Simulation summary

Calculations on HfS2 (Pa-3) with r2SCAN+D3(BJ) yield an E − E_1T of 260.9 meV atom⁻¹.